KZnB3O6 (No. 2), at 300 kelvin / DFT-r2SCAN / median relaxation time τ of the heat carriers in the direction of maximum thermal conductivity 6.5 ps